{"compound": "CaYNi10", "space_group": "Pmmm", "method": "r2SCAN meta-GGA", "magnetic moment at the Ca site [μ_B]": -0.05, "magnetic moment at the Y site [μ_B]": -0.08}
{"compound": "PaHg₃Te₂Cl₆", "space_group": "P2₁/c, no. 14", "method": "r²SCAN+rVV10", "magnetic moment at the Pa site [μ_B]": 0.92}